DFT (PBE) predicts that Be2H2O12S3 (C2, no. 5) has a unit-cell volume of 464.4 Å³, a number of formula units Z of 2 and a volume per atom of 12.22 Å³.

DFT (r2SCAN) gives Ge2MnNiSr (C2, no. 5) a conventional cell volume of 574.3 Å³ and a number of atoms in the cell of 30.

r2SCAN+rVV10 gives Rb2Se5 (P212121, no. 19) a conventional cell volume of 876.1 Å³, a number of atoms in the cell of 28 and a volume per atom of 31.29 Å³.

r2SCAN+rVV10 predicts that C6H6F4N2O3 (P21, no. 4) has a unit cell volume of 402.8 Å³ and a number of atoms in the cell of 42.